Simulation summary

* Mn5B6 (space group Cmmm): PBEsol E_f -0.46 eV per atom
* Co2LaCsBr8 (space group R-3, rhombohedral): r2SCAN+U+rVV10 E_f -1.39 eV per atom